Simulation summary

Al3 As2 Sb1 (I-4m2, no. 119) by DFT (PBE) => cell volume (12 atoms) 307.6 Å³, volume per atom 25.63 Å³
scheelite-type HoVO4 by DFT (PBEsol) => cell volume 277.2 Å³, number of formula units Z 4
6H-Ba3Cr2MoO9 by r2SCAN meta-GGA => unit cell volume 391.8 Å³, number of atoms in the cell 30
Zn4SSe3 (P3m1) by PET-OMat-S (machine-learned potential) => unit cell volume 182.1 Å³, number of formula units Z 1
B12 Sr1 (Fm-3m, no. 225) by DFT (PBE) => conventional cell volume 441.0 Å³, number of atoms in the cell 52
Cu1 P4 (P21/c, no. 14) by r2SCAN meta-GGA => unit cell volume 168.2 Å³, number of atoms in the cell 10
Fe1 Pt1 (Pm-3m, no. 221) by RPBE (remark: not the ground state) => unit cell volume 29.42 Å³, number of atoms in the cell 2
ordered Mg0.5Zn0.5Se0.25Te0.75 (Pmm2, no. 25) by DFT (PBE) => unit cell volume (8 atoms) 241.3 Å³
Ge1 Pd3 Si2 Ti3 (P-62m, no. 189) by PET-OMat-S (machine-learned potential) => cell volume V 138.3 Å³, number of formula units Z 1
Zn3HgSe4 (Cm) by r2SCAN meta-GGA => cell volume V 389.2 Å³, number of atoms in the cell 16, volume per atom 24.32 Å³
Cd3 Hg1 S1 Te3 (R3m, no. 160) by PBEsol+U => conventional cell volume (hexagonal axes) 765.1 Å³, number of formula units Z 3
Al2 Sc3 Zn1 (P4/mmm, no. 123) by PET-MAD-S 1.6 (machine-learned potential) => unit cell volume 114.0 Å³, number of atoms in the cell 6